According to DFT-r2SCAN, HfRu2RhB (P4/mmm, No. 123) has an EFG tensor eigenvalue V_zz for Hf of -3.26 ×10²¹ V/m², a η_Q(Hf) of 0.00, a magnitude of C_Q(Hf) of 266 MHz, a highest zero-field quadrupole resonance frequency of the Hf nuclei of 56.9 MHz, an EFG tensor eigenvalue V_zz for Ru of -6.26 ×10²¹ V/m² and a η_Q(Ru) of 0.99.

At the DFT-r2SCAN level, BaNi2Sb2 (C2/m, No. 12) shows a ħω_p (intraband, unscreened) of 3.70 eV, a lowest principal unscreened plasma frequency of 3.13 eV, a lowest plasmon energy ħω_pl of 12.33 eV, a −Re(ε)/Im(ε) at a wavelength of 633 nm of 0.30, a solar-weighted absorptance of an optically thick sample of 50 % and a daylight transmittance of a 10 nm film of 51 %.

According to DFT-r2SCAN, Sr2Mg3Ag (R-3m) has a ħω_p (intraband, unscreened) of 4.37 eV, a lowest principal unscreened plasma frequency of 4.28 eV, a lowest plasmon energy ħω_pl of 9.02 eV, a −Re(ε)/Im(ε) at a wavelength of 633 nm of 2.0, a solar-weighted absorptance of an optically thick sample of 23 % and a daylight transmittance of a 10 nm film of 48 %.

At the r2SCAN+rVV10 with HSE06 band edges level, interstitial H in SrPTe3 (P21/c) (in the growth that favours it most) shows a formation energy at the VBM for charge state +1 of 0.72 eV, a formation energy at the VBM for charge state 0 of 2.07 eV, a formation energy at the VBM for charge state -1 of 2.66 eV, a formation energy at the VBM for charge state -2 of 4.67 eV and a formation energy at the VBM for charge state -3 of 6.48 eV.